Simulation summary

Crystal & Symmetry & System & Method & Result \\
\hline
ScTi3N4 & R-3m & spin-orbit: if heavy & anisotropic Eliashberg theory in r2SCAN & anisotropic Eliashberg T$_{c}$ (r2SCAN, with any spin-orbit correction) 6.1 K \\
Ba3SrZn2As2Sb2 & Pm & - & HSE12s & calculated minimum direct band gap 0.990 eV \\
orthorhombic Ag$_{2}$Au$_{3}$Al & #65 & - & r²SCAN & bulk modulus K 124 GPa \\
La2MgSi2 & Immm & - & r²SCAN & net spin moment 0.28 μ_B/atom \\